Simulation summary

ZnBa2S3 (Pnma), temperature: 300, bands: hse06, carriers: holes, doping: 19; AMSET (r²SCAN's bands fitted to HSE06's, with spin-orbit coupling); p-type carrier mobility at 300 K computed with AMSET: 6 cm2/V·s; hole mobility μ_h at 300 K along the second-highest-mobility axis (AMSET): 6 cm2/V·s; Fröhlich scattering fraction for holes in the impurity-free crystal at 300 K: 99 %; intrinsic hole–polar-phonon scattering rate at 300 K: 226.3 per ps; AMSET-calculated mobility at 300 K for a hole concentration of 10¹⁹ cm⁻³: 9 cm2/V·s; p-type conductivity at p = 10¹⁹ cm⁻³ and 300 K (AMSET): 14 S/cm